{"formula": "I-42d AgAlS2(101) on I-4 ZnIn2Se4(100)", "xc": "r²SCAN+rVV10", "work of separation [J/m²]": 0.595, "shortest distance across [Å]": 2.36, "interface dipole [eV]": 0.275}
{"formula": "face-centered cubic Al (100)/spinel ZnRh₂O₄ (100)", "xc": "r²SCAN+rVV10", "remark": "this method failed a lab check: work of separation", "work of separation [J/m²]": 5.11}
{"formula": "Ir(001) on NaF(001) (rock salt structure)", "xc": "r²SCAN+rVV10", "remark": "this method failed a lab check: a work of adhesion's change between two substrates", "work of separation [J/m²]": 0.47, "work of adhesion (at most twice the metal's surface energy) [J/m²]": 0.47, "contact angle [degrees]": 150}
{"formula": "R3m NiS(11-20) on P63/mmc Ti3AlC2(0001)", "xc": "r²SCAN+rVV10", "work of separation [J/m²]": 4.09, "shortest distance across [Å]": 2.39, "contact potential [eV]": 0.57}
{"formula": "cubic FeS₂ (100)/inverse perovskite K₃AuO (100)", "xc": "r²SCAN+rVV10", "work of separation [J/m²]": 0.50, "shortest distance across [Å]": 2.63, "interface dipole [eV]": 1.64}
{"formula": "tetragonal TmOI (001)/tetragonal BaHfN₂ (001)", "xc": "r²SCAN+rVV10", "work of separation [J/m²]": 0.29, "shortest distance across [Å]": 3.67, "interface dipole [eV]": 0.45}
{"formula": "3C-Ag (110)/cubic CaO (100), coincidence cell 2", "xc": "r²SCAN+rVV10", "remark": "this method failed a lab check: work of separation", "work of separation [J/m²]": 0.681}
{"formula": "Sn (100) bonded to N-ended ε-TaN-type TaN (112̄1)", "xc": "r²SCAN+rVV10", "work of separation [J/m²]": 1.47, "work of adhesion (at most twice the metal's surface energy) [J/m²]": 1.19, "contact angle [degrees]": 0, "spacing [Å]": 2.13}
{"formula": "orthorhombic Y₄C₅ (110)/body-centered cubic W (100)", "xc": "r²SCAN+rVV10", "work of separation [J/m²]": 3.36, "shortest distance across [Å]": 2.00, "contact potential [eV]": -0.733}
{"formula": "monoclinic CuAl (101̄)/tetragonal TiH₂ (101)", "xc": "r²SCAN+rVV10", "work of separation [J/m²]": 1.89, "shortest distance across [Å]": 1.66, "contact potential [eV]": 0.317}
{"formula": "P3121 Te(10-10) on Pnnm RuSb2(010)", "xc": "r²SCAN+rVV10", "work of separation [J/m²]": 0.820, "shortest distance across [Å]": 2.60, "interface dipole [eV]": -0.354}
{"formula": "CsCl-type TiTc (100)/tetragonal FePt (001)", "xc": "r²SCAN+rVV10", "work of separation [J/m²]": 4.66, "shortest distance across [Å]": 2.40, "contact potential [eV]": -0.30}
{"formula": "cubic ZnTe (110)/bixbyite Lu₂O₃ (110)", "xc": "r²SCAN+rVV10", "work of separation [J/m²]": 0.57, "shortest distance across [Å]": 1.96, "interface dipole [eV]": 1.57}
{"formula": "tetragonal Ti₅Te₄ (110)/stannite-type Cu₂CdGeTe₄ (110)", "xc": "r²SCAN+rVV10", "remark": "this method failed a lab check: work of separation", "work of separation [J/m²]": 0.721}
{"formula": "I-4 ZnAl2Te4(100) on F-43m ZnTe(100)", "xc": "r²SCAN+rVV10", "work of separation [J/m²]": 1.30, "shortest distance across [Å]": 2.58, "interface dipole [eV]": -0.32}
{"formula": "V(110) on ZrO2(110) (polar orthorhombic hafnia structure)", "xc": "r²SCAN+rVV10", "remark": "this method failed a lab check: a work of adhesion's change between two substrates", "work of separation [J/m²]": 2.53, "work of adhesion (at most twice the metal's surface energy) [J/m²]": 2.53, "contact angle [degrees]": 98}
{"formula": "hexagonal Co (101̄1)/body-centered cubic Ta (100)", "xc": "r²SCAN+rVV10", "work of separation [J/m²]": 4.32, "shortest distance across [Å]": 2.40, "contact potential [eV]": 1.07}
{"formula": "P63/mmc Cr2AlC(0001) on Pnma SnS(100)", "xc": "r²SCAN+rVV10", "remark": "this method failed a lab check: work of separation", "work of separation [J/m²]": 2.45}
{"formula": "tetragonal CdSnAs₂ (110)/zinc-blende BN (110)", "xc": "r²SCAN+rVV10", "work of separation [J/m²]": 0.478, "shortest distance across [Å]": 2.19, "interface dipole [eV]": -0.614}
{"formula": "face-centered cubic Pt (100)/tetragonal ZnGa₂Te₄ (100)", "xc": "r²SCAN+rVV10", "remark": "this method failed a lab check: work of separation", "work of separation [J/m²]": 2.61}
{"formula": "Zn (0001) bonded to Mo-ended MoC (0001)", "xc": "r²SCAN+rVV10", "work of separation [J/m²]": 3.02, "work of adhesion (at most twice the metal's surface energy) [J/m²]": 1.15, "contact angle [degrees]": 0, "spacing [Å]": 2.24}
{"formula": "Pd (001) bonded to Mo₂C (111)", "xc": "r²SCAN+rVV10", "work of separation [J/m²]": 4.04, "work of adhesion (at most twice the metal's surface energy) [J/m²]": 4.04, "contact angle [degrees]": 22, "spacing [Å]": 1.39}
{"formula": "tetragonal AgInS₂ (101)/monoclinic ScTaO₄ (010)", "xc": "r²SCAN+rVV10", "work of separation [J/m²]": 0.562, "shortest distance across [Å]": 2.15, "interface dipole [eV]": 0.650}
{"formula": "orthorhombic Na₃AgO₂ (110)/monoclinic Ga₂O₃ (100)", "xc": "r²SCAN+rVV10", "work of separation [J/m²]": 1.28, "shortest distance across [Å]": 1.89, "interface dipole [eV]": -2.48}